Computed values

Within DFT (r2SCAN), U₂Os₃Si₅ (uranium osmium silicide) (C2/c, No. 15) is found to have a largest on-site spin moment (sphere-integrated) of 2.06 μB and an energy of the most stable non-altermagnetic spin configuration with respect to the most stable altermagnetic one of -7.6 meV per magnetic atom.

Within DFT (r2SCAN), the Sc-Co-Rh-In compound Sc₄CoRh₂In (R3̄m, No. 166) is found to have a largest on-site spin moment (sphere-integrated) of 1.51 μB.

RbMnInCl₄ (rubidium manganese indium chloride) (P2₁/m, No. 11) was studied in r2SCAN+U+rVV10, where its largest on-site spin moment (sphere-integrated) equals 4.29 μB.

the Ti-Ta-Fe compound Ti₂TaFe₃ (P4/mmm, No. 123) was studied in DFT (r2SCAN), where its largest on-site spin moment (sphere-integrated) equals 1.33 μB.

Nb₃Mn₈Si (niobium manganese silicide) (P3m1, No. 156) was studied in DFT (r2SCAN), where its largest on-site spin moment (sphere-integrated) equals 2.76 μB.

Within r2SCAN+U+rVV10, FeF₄ (iron fluoride) (P2₁/c, No. 14) is found to have a largest on-site spin moment (sphere-integrated) of 3.18 μB and an energy of the most stable non-altermagnetic spin configuration with respect to the most stable altermagnetic one of -0.7 meV per magnetic atom.

RbLuMnTe3 (Cmcm) was studied in r2SCAN+rVV10, where its largest on-site spin moment (sphere-integrated) equals 4.23 μB.

NaIrH₂Cl₈ (C2/m, No. 12) was studied in r2SCAN+rVV10, where its largest on-site spin moment (sphere-integrated) equals 0.87 μB.